Calculated properties

YInSn intermetallic (P3m1, trigonal) by r2SCAN meta-GGA -> ω_p 1.79 eV, square root of the mean-square Fermi velocity 6.08 ×10⁵ m/s, product of electrical resistivity ρ and carrier mean free path λ 103 ×10⁻¹⁶ Ω m², ω_p,min 1.74 eV, ħω_p (max) 1.81 eV, best-axis ρλ 100 ×10⁻¹⁶ Ω m²
barium lanthanum manganese sulfide (BaLaMnS4) (Cmcm, orthorhombic) by r2SCAN meta-GGA -> ω_p 1.53 eV, square root of the mean-square Fermi velocity 4.21 ×10⁵ m/s, product of electrical resistivity ρ and carrier mean free path λ 96.1 ×10⁻¹⁶ Ω m², ω_p,min 0.80 eV, ħω_p (max) 1.80 eV, best-axis ρλ 70.5 ×10⁻¹⁶ Ω m²
Sc4Mo2Ge3C3 (C2/c) by r2SCAN meta-GGA -> ω_p 2.11 eV, square root of the mean-square Fermi velocity 3.21 ×10⁵ m/s, product of electrical resistivity ρ and carrier mean free path λ 40.6 ×10⁻¹⁶ Ω m², ω_p,min 1.54 eV, ħω_p (max) 2.53 eV, best-axis ρλ 32.6 ×10⁻¹⁶ Ω m²
Ti2NiIr9 (P4/mmm) by r2SCAN meta-GGA -> ω_p 4.68 eV, square root of the mean-square Fermi velocity 3.60 ×10⁵ m/s, product of electrical resistivity ρ and carrier mean free path λ 9.18 ×10⁻¹⁶ Ω m², ω_p,min 3.67 eV, ħω_p (max) 5.11 eV, best-axis ρλ 7.84 ×10⁻¹⁶ Ω m²
titanium manganese iron antimonide (TiMnFeSb) (F-43m, cubic) by r2SCAN meta-GGA -> ω_p 3.28 eV, square root of the mean-square Fermi velocity 2.60 ×10⁵ m/s, product of electrical resistivity ρ and carrier mean free path λ 14.7 ×10⁻¹⁶ Ω m², charge-current spin polarization P_j 18 %
TbCoSi (Pnma) by r2SCAN meta-GGA -> ω_p 2.17 eV, square root of the mean-square Fermi velocity 2.25 ×10⁵ m/s, product of electrical resistivity ρ and carrier mean free path λ 25.7 ×10⁻¹⁶ Ω m², ω_p,min 2.12 eV, ħω_p (max) 2.20 eV, best-axis ρλ 24.3 ×10⁻¹⁶ Ω m²
iridium indium boride (Ir5In2B4) (Cm, monoclinic) by r2SCAN meta-GGA -> ω_p 2.65 eV, square root of the mean-square Fermi velocity 3.67 ×10⁵ m/s, product of electrical resistivity ρ and carrier mean free path λ 27.7 ×10⁻¹⁶ Ω m², ω_p,min 2.11 eV, ħω_p (max) 3.16 eV, best-axis ρλ 20.6 ×10⁻¹⁶ Ω m²
Y6BiAs2S3 (C2/m, monoclinic) by r2SCAN meta-GGA -> ω_p 3.63 eV, square root of the mean-square Fermi velocity 6.13 ×10⁵ m/s, product of electrical resistivity ρ and carrier mean free path λ 23.9 ×10⁻¹⁶ Ω m², ω_p,min 3.05 eV, ħω_p (max) 4.22 eV, best-axis ρλ 18.8 ×10⁻¹⁶ Ω m²
CuAg3 intermetallic (C2/m, monoclinic) by r2SCAN meta-GGA -> ω_p 8.32 eV, square root of the mean-square Fermi velocity 12.5 ×10⁵ m/s, product of electrical resistivity ρ and carrier mean free path λ 9.18 ×10⁻¹⁶ Ω m², ω_p,min 8.11 eV, ħω_p (max) 8.52 eV, best-axis ρλ 8.80 ×10⁻¹⁶ Ω m²
SrYMg2Ni8 intermetallic (R3m, rhombohedral) by r2SCAN meta-GGA -> ω_p 2.96 eV, square root of the mean-square Fermi velocity 2.32 ×10⁵ m/s, product of electrical resistivity ρ and carrier mean free path λ 16.9 ×10⁻¹⁶ Ω m², ω_p,min 2.83 eV, ħω_p (max) 3.02 eV, best-axis ρλ 16.2 ×10⁻¹⁶ Ω m²
Rh2Cd5 intermetallic (Pbam, orthorhombic) by r2SCAN meta-GGA -> ω_p 3.93 eV, square root of the mean-square Fermi velocity 5.26 ×10⁵ m/s, product of electrical resistivity ρ and carrier mean free path λ 19.4 ×10⁻¹⁶ Ω m², ω_p,min 2.42 eV, ħω_p (max) 5.53 eV, best-axis ρλ 11.1 ×10⁻¹⁶ Ω m²
ScMg2Au6 intermetallic (C2/c, monoclinic) by r2SCAN meta-GGA -> ω_p 4.08 eV, square root of the mean-square Fermi velocity 5.60 ×10⁵ m/s, product of electrical resistivity ρ and carrier mean free path λ 18.0 ×10⁻¹⁶ Ω m², ω_p,min 3.61 eV, ħω_p (max) 4.37 eV, best-axis ρλ 15.2 ×10⁻¹⁶ Ω m²
europium platinum silicide (Eu2PtSi3) (P6/mmm, hexagonal) by r2SCAN meta-GGA -> ω_p 2.37 eV, square root of the mean-square Fermi velocity 2.41 ×10⁵ m/s, product of electrical resistivity ρ and carrier mean free path λ 25.0 ×10⁻¹⁶ Ω m², ω_p,min 2.35 eV, ħω_p (max) 2.40 eV, best-axis ρλ 23.8 ×10⁻¹⁶ Ω m²
Sc2InSn3 intermetallic (I4_1/amd, tetragonal) by r2SCAN meta-GGA -> ω_p 4.29 eV, square root of the mean-square Fermi velocity 6.30 ×10⁵ m/s, product of electrical resistivity ρ and carrier mean free path λ 18.3 ×10⁻¹⁶ Ω m², ω_p,min 2.61 eV, ħω_p (max) 4.92 eV, best-axis ρλ 14.1 ×10⁻¹⁶ Ω m²
Mg2NiGa2 intermetallic (C2/m, monoclinic) by r2SCAN meta-GGA -> ω_p 5.96 eV, square root of the mean-square Fermi velocity 8.31 ×10⁵ m/s, product of electrical resistivity ρ and carrier mean free path λ 12.0 ×10⁻¹⁶ Ω m², ω_p,min 4.81 eV, ħω_p (max) 6.87 eV, best-axis ρλ 9.40 ×10⁻¹⁶ Ω m²
HfNbSi2As2 (P4mm, tetragonal) by r2SCAN meta-GGA -> ω_p 3.66 eV, square root of the mean-square Fermi velocity 5.81 ×10⁵ m/s, product of electrical resistivity ρ and carrier mean free path λ 22.8 ×10⁻¹⁶ Ω m², ω_p,min 2.07 eV, ħω_p (max) 4.24 eV, best-axis ρλ 17.2 ×10⁻¹⁶ Ω m²